First-principles data

Compound  Space group  Functional  Result
SrHI3O9  P2_1/c, no. 14  rev-vdW-DF2  unit-cell volume (Z = 4) 823.2 Å³
BeCu2GeTe3Se  P1  PET-OMat-S (machine-learned potential)  unit cell volume (8 atoms) 198.0 Å³; volume per atom 24.75 Å³